Computed values

* CsRbCa2Bi2 (space group P4mm): r²SCAN+rVV10 unit cell volume (6 atoms) 260.0 Å³
* In2GaSb3 (space group C2/m): DFT-r2SCAN unit cell volume (Z = 2) 320.6 Å³
* Y2Ni2S5 (space group P3): r²SCAN+rVV10 unit cell volume 1470 Å³, number of formula units Z 8, volume per atom 20.42 Å³
* Bi2IrO7 (space group Imma): r²SCAN+rVV10 unit cell volume 547.6 Å³, number of formula units Z 4
* CuPt-ordered InAs0.5Sb0.5: DFT-PBEsol unit cell volume (hexagonal axes) 377.0 Å³, number of atoms in the cell 12
* Cs2PdHgCl6 (space group I4/mmm): SevenNet-0 (machine-learned potential) unit cell volume 659.4 Å³, number of formula units Z 2, volume per atom 32.97 Å³
* VRuO4 (space group Cmmm): DFT-r2SCAN unit cell volume 119.8 Å³, number of formula units Z 2
* FrCmTe4 (space group P4/nbm): r²SCAN+rVV10 unit cell volume 459.5 Å³, number of atoms in the cell 12
* ordered NbWS2.5Se1.5 (space group Pm): GFN1-xTB (tight binding) unit cell volume 206.9 Å³, number of atoms in the cell 12
* rock-salt ZrC (space group Fm-3m): DFT-r2SCAN unit cell volume (8 atoms) 104.6 Å³
* α-SnS (space group Pnma): optPBE-vdW unit cell volume (8 atoms) 210.0 Å³
* TlPtF3 (space group Pm-3m): TM unit cell volume (Z = 1) 80.85 Å³
* Cu2AlGaS4 (space group I-4): DFT-PBEsol unit cell volume 294.2 Å³, number of atoms in the cell 16
* Ti3Rh (space group Fm-3m): DFT-PBE unit cell volume 251.8 Å³, number of formula units Z 4
* MnPt (space group P4/mmm): DFT-PBE unit cell volume (Z = 1) 29.26 Å³
* AlMn (space group P4/mmm): DFT-r2SCAN (remark: not the ground state; doubtful: it relaxed to a cell whose proportions differ from the given one's by over 8%) unit cell volume 28.33 Å³, number of atoms in the cell 2
* TiRuPtAl (space group P4mm): DFT-PBEsol unit cell volume (4 atoms) 56.97 Å³
* Co4Ni2Al3In3 (space group I4/mmm): HISS (remark: doubtful) unit cell volume 348.1 Å³, number of formula units Z 2
* filled skutterudite LaFe4Sb12: PBEsol, at 300 K with vibrations, on the crystal relaxed again in that unit cell volume (Z = 2) 748.7 Å³, volume per atom 22.02 Å³
* GdIBrCl (space group C2/m): r²SCAN+rVV10 unit cell volume 475.8 Å³, number of formula units Z 4, volume per atom 29.74 Å³
* LuSI (space group Pmmn): r²SCAN+rVV10 unit cell volume 192.7 Å³, number of formula units Z 2
* cesium trifluoride (CsF3) (space group R-3m): r²SCANh unit cell volume (hexagonal axes, 12 atoms) 231.0 Å³
* spinel zinc cobaltite: rVV10 unit cell volume (56 atoms) 551.0 Å³
* K2CuAgHf2S6 (space group Amm2): DFT-PBEsol unit cell volume (24 atoms) 512.8 Å³
* Cu3Si (space group I4/mmm): MS-B86bl unit cell volume 92.50 Å³, number of atoms in the cell 8, volume per atom 11.56 Å³
* CoNi4Pt (space group Cmmm): DFT-r2SCAN unit cell volume 138.0 Å³, number of atoms in the cell 12
* SnPbSi6 (space group R3m): DFT (LDA) unit cell volume (hexagonal axes, 24 atoms) 546.1 Å³
* In7P6Sb (space group R3m): HISS unit cell volume (hexagonal axes) 1108 Å³, number of formula units Z 3
* Ag2HgF5 (space group C2/c): DFT-r2SCAN unit cell volume (32 atoms) 481.6 Å³, volume per atom 15.05 Å³
* KBiTi2O6 (space group Amm2): DFT-r2SCAN unit cell volume 246.6 Å³, number of formula units Z 2
* Hf4AlN3 (space group P6_3/mmc): MACE-MPA-0 (machine-learned potential) unit cell volume (16 atoms) 218.2 Å³, volume per atom 13.64 Å³
* rock-salt gadolinium monotelluride: r²SCAN+rVV10 unit cell volume (Z = 4) 237.4 Å³